DFT results

With DFT (r2SCAN), we obtain for π-phase Mg₃FeAl₉Si₅ a CV,m at 50 K of 61 J/(mol K), a CV,m at 100 K of 200 J/(mol K), a CV,m at 200 K of 347 J/(mol K), a CV,m at 298 K of 398 J/(mol K), a CV,m at 600 K of 436 J/(mol K) and a CV,m at 1000 K of 445 J/(mol K).
With DFT (r2SCAN), we obtain for HfTi5N5 [C2/m] a CV,m at 50 K of 15 J/(mol K), a CV,m at 100 K of 70 J/(mol K), a CV,m at 200 K of 158 J/(mol K), a CV,m at 298 K of 206 J/(mol K), a CV,m at 600 K of 254 J/(mol K) and a CV,m at 1000 K of 266 J/(mol K).